[r²SCAN+U] GdVO3 (Pnma): maximum on-site magnetic moment = 6.84 μB, saturation magnetization = 1.01 T, energy gain of the FM state over the most stable alternative spin configuration = -21 meV per magnetic atom
[GGA-PBE] In2GaAlSb4 (R3m), neutral In on the Sb site (next to 1 Ga and 3 In), 32-atom supercell, referenced to the pure elements (remark: doubtful): formation energy E_f = 1.1 eV